{"formula": "Mn₂SeSO₈", "sg": "Amm2", "xc": "DFT (r2SCAN)", "remark": "another spin order may be lower", "total spin moment [μB per formula unit]": 10.00}
{"formula": "Co₃Pt₂Cu", "sg": "C2/m", "xc": "vdW-DF-cx", "remark": "another spin order may be lower", "net magnetic moment [μB per formula unit]": 5.73}
{"formula": "LaO(OH)", "sg": "P63mc", "xc": "r²SCAN+D4", "total spin moment [μB/formula unit]": 0.00}
{"formula": "Ag3FeF7", "sg": "Cm", "xc": "r²SCAN+U", "total spin moment [μB per formula unit]": 4.00}
{"formula": "Mn₈Si₃Sb₃", "sg": "Fmm2", "xc": "DFT (r2SCAN)", "net magnetic moment per f.u. [Bohr magnetons]": 0.00}
{"formula": "Sc₃WMo₂C₆", "sg": "Cm", "xc": "DFT (r2SCAN)", "total magnetization [μB per formula unit]": 0.00}
{"formula": "Sc₂NiAl", "sg": "Fm3̄m", "xc": "DFT (r2SCAN)", "net moment per formula unit [μB]": 0.00}
{"formula": "SrZr(BO3)2", "sg": "R-3", "xc": "r²SCAN0", "total magnetization [μB per formula unit]": 0.00}
{"formula": "Co₂RhAl", "sg": "Immm", "xc": "DFT-PBE", "remark": "another spin order may be lower", "total magnetic moment per formula unit [μB]": 3.52}
{"formula": "La4SnSb2", "sg": "I-42d", "xc": "DFT (r2SCAN)", "remark": "the magnetic order is undecided", "magnetic moment per formula unit [μB]": 1.51}
{"formula": "W₃FeB₈", "sg": "P3m1", "xc": "DFT (r2SCAN)", "remark": "another spin order may be lower", "net magnetic moment [μB per formula unit]": 1.61}
{"formula": "Mn2Ni9Ga", "sg": "P4/mmm", "xc": "DFT (r2SCAN)", "total magnetic moment [μB/formula unit]": 11.97}
{"formula": "K₅Na₇O₆", "sg": "P1", "xc": "DFT (r2SCAN)", "magnetic moment per formula unit [μB]": 0.00}
{"formula": "TiAu₂", "sg": "I4/mmm", "xc": "PW91", "net magnetic moment [μB per formula unit]": 0.34}
{"formula": "CsKO", "sg": "P2₁/c", "xc": "DFT (r2SCAN)", "net magnetic moment [μB per formula unit]": 0.00}
{"formula": "Lu₂SiCl₂", "sg": "R3̄m", "xc": "r²SCAN+rVV10", "net moment per formula unit [μB]": 0.00}